Computed values

When monoclinic Bi3Au2Sr2 in C2/m is calculated with r2SCAN+rVV10 (remark: metallic, and in good metals electrons carry most of the heat), the bulk over shear modulus is 2.49, the longitudinal sound speed is 2.92 km/s, the transverse sound speed is 1.49 km/s, the mean sound speed is 1.67 km/s, the Debye temperature is 163 K and the minimum lattice thermal conductivity is 0.35 W/(m K).
When AuAlTe2 in Pccm is calculated with r2SCAN+rVV10, the bulk over shear modulus is 1.75, the longitudinal sound speed is 2.35 km/s, the transverse sound speed is 1.34 km/s, the mean sound speed is 1.48 km/s, the Debye temperature is 141 K and the minimum lattice thermal conductivity is 0.28 W/(m K).
We ran PET-OMat-S (machine-learned potential) on VMnIrRh in Pmmm (remark: without LO-TO splitting) and found that its top optical phonon is 238 cm-1.
We ran PET-OMat-S (machine-learned potential) on trigonal Cu3Au4Co in P3m1 (remark: without LO-TO splitting) and found that its top optical phonon is 225 cm-1.
We ran DFT-r2SCAN on YPd4Au5 in C2/m and found that its calculated band gap is 0.0 eV.
We ran r2SCAN+rVV10 on orthorhombic ZnBa2S3 in Pnma and found that its highest mode slope is 4.8 cm-1/GPa, its highest mode Gruneisen parameter is 0.74, its least Gruneisen parameter of modes from 50 cm-1 is 0.73 and its bulk modulus is 50 GPa.
When monoclinic BaSbAuTe3 in P2_1/m is calculated with PET-OMAD-S (machine-learned potential), the bulk modulus is 29 GPa.
When cubic Sc2C3O9 in I2_13 is calculated with DFT-r2SCAN, the nearest neighbours (C–O) is 1.25 Å and the nearest neighbours (Sc–O) is 2.14 Å.
We ran DFT-HSE06 on the trigonal Zn4Pd2Pt3 (11-20) surface in P-3m1 (slab thickness = 6.4 Å) and found that its work function is 4.9 eV.
We ran DFT-r2SCAN on hexagonal Al4Ni2Sc3 in P-6 and found that its field gradient Vzz (Sc) is 1.04 ×10²¹ V/m², its field gradient's asymmetry (Sc) is 0.01, its quadrupole coupling size (Sc) is 5.53 MHz and its highest NQR line (Sc) is 1.18 MHz.
When O vacancy in rock-salt SrO in Fm-3m (in the growth that favours it most) is calculated with r2SCAN with HSE06 band edges (remark: further charges may be stable), the formation energy with Fermi level in mid gap is -0.56 eV.
We ran DFT (LDA) on orthorhombic ZnPdSc in Cmcm and found that its density of states within about 0.2 eV of the Fermi level is 0.566 states/eV per atom.
When monoclinic PuFe2CsCl8 in C2 is calculated with DFT-HSE06, the sizes of the largest moments within atomic spheres (Pu) is 4.70 μB and the sizes of the largest moments within atomic spheres (Fe) is 3.46 μB.
We ran HSE06+D3(BJ) on monoclinic PtSnTiHfSe8 in P2/m and found that its volume is 22 Å³/atom.
We ran DFT-HSE06 on RbHg2GaF8 in P-1 and found that its calculated least direct gap is 4.12 eV, its calculated band gap with spin-orbit coupling is 4.03 eV and its calculated least direct gap with spin-orbit coupling is 4.11 eV.
We ran r2SCAN+rVV10 on triclinic C12H10ClIN2 in P-1 and found that its nearest neighbours (C–H) is 1.08 Å, its nearest neighbours (C–N) is 1.29 Å, its nearest neighbours (C–C) is 1.38 Å, its nearest neighbours (C–Cl) is 1.73 Å and its nearest neighbours (H–I) is 2.90 Å.
When the Si3Ge(112) [diamond structure (110)]/PrScO3(100) interface is calculated with r2SCAN+rVV10, the work of separation is 1.96 J/m², the shortest distance across is 1.71 Å and the interface dipole is 2.05 eV.
When Tl3Dy3HfS8 in R-3m is calculated with r2SCAN+rVV10, the field gradient Vzz (Tl) is -8.99 ×10²¹ V/m², the field gradient's asymmetry (Tl) is 0.10, the field gradient Vzz (Hf) is 0.69 ×10²¹ V/m², the field gradient's asymmetry (Hf) is 0.00, the quadrupole coupling size (Hf) is 56.5 MHz and the highest NQR line (Hf) is 12.1 MHz.
When tetragonal ZnLaSbO in P4/nmm is calculated with DFT-HSE06, the calculated least direct gap is 0.61 eV, the calculated band gap with spin-orbit coupling is 0.37 eV, the density is 6.61 g/cm³ and the energy above competing phases is -68 meV/atom.
We ran DFT-PBEsol on monoclinic GaRb3P2O8 in C2/m and found that its lowest optical phonon at the zone centre (negative if imaginary) is 53.31 cm⁻¹, its mean electronic relative permittivity is 2.944 and its long-wavelength refractive index (mean over directions) is 1.716.
We ran DFT-r2SCAN on tetragonal CuLiSb in P4/nmm and found that its phonon-limited resistivity at 300 K is 14 μΩ cm.
When electrons in Cs2H6TeO6Cl2 in P21/c is calculated with HSE06+SOC, the Seebeck coefficient at 300 K (doping 1e+18 per cm³) is -456 μV/K, the Seebeck coefficient at 300 K (doping 1e+19 per cm³) is -263 μV/K and the Seebeck coefficient at 300 K (doping 1e+20 per cm³) is -101 μV/K.
We ran MACE-MPA-0+D3(BJ) (machine-learned potential) on orthorhombic LuCa3NP2 in Immm and found that its lowest optical phonon at the zone centre (negative if imaginary) is 79.15 cm⁻¹.
When the hexagonal Pr3WO9B (11-20) surface in P6_3 (Pr termination above Pr and 2 O, from the bulk band edges) is calculated with DFT-HSE06 (remark: 4f levels left out), the surface electron affinity is 1.1 eV.
We ran DFT-HSE06 on monoclinic MnZnGe2O6 in C2/c and found that its calculated least direct gap is 2.71 eV.
When hexagonal La2O3 is calculated with PBE0@PBE, the calculated band gap is 6.4 eV. When La2O3 (P-3m1) is measured, the band gap is 5.7 eV.
When H_{i} in cubic Na3AsS3 in P2_13 is calculated with r2SCAN with HSE06 band edges, the zero phonon line (electron capture at charge +1) is 1.73 eV and the classical barrier to nonradiative capture (electron capture at charge +1) is 0.04 eV.
When rhombohedral In3Se2S2 in R-3m is calculated with r2SCAN+rVV10, the calculated band gap is 0.0 eV.
We ran DFT-r2SCAN on tetragonal Bi2Pt7YP2 in I4/mmm and found that its mean Bader charge (Y) is 1.81 e, its mean Bader charge (Pt) is -0.53 e, its mean Bader charge (Bi) is 0.68 e and its mean Bader charge (P) is 0.29 e.
When monoclinic Hf3Se4Te2 in C2/m (under 0.5 GPa pressure) is calculated with rev-vdW-DF2, the volume is 26 Å³/atom.
When hexagonal GeSb4Te7 in P-3m1 is calculated with DFT-HSE06, the calculated band gap is 0.6 eV. Experimentally, GeSb4Te7 (amorphous) has an optical gap of 0.5 eV (film, optical transmission).
We ran r2SCAN shifted to the HSE06 gap on NdBO3 in Pnma (remark: 4f levels left out) and found that its onset of direct absorption at 1 per μm is 6.60 eV, its calculated onset above band gap is 0.22 eV, its onset of direct absorption at 10 per μm is 7.52 eV, its direct absorption at 589 nm is 0.00 per μm and its efficiency of an ideal solar cell 0.5 μm thick by direct absorption is 0.0 %.